formula & space group & theory & formation energy [eV per atom] \\
\hline
AuLa & Pnma & GGA-PBE & -0.83 \\